First-principles data

Crystal & Symmetry & Theory & Volume of the conventional unit cell (hexagonal axes) [Å³] & Number of atoms in the cell \\
\hline
GaAl3O6 & R3 & DFT (PBE) & 272.3 & 30 \\